r2SCAN+rVV10 with HSE06 band edges gives a europium-on-copper substitution in Tl<sub>3</sub>Cu<sub>3</sub>Ta<sub>2</sub>S<sub>8</sub> (No. 5) (4c position, (x, y, z) = (0.13, 0.25, 0.68)) a number of singly occupied orbitals in the +1 charge state of 7 and a number of singly occupied orbitals in the 0 charge state of 8.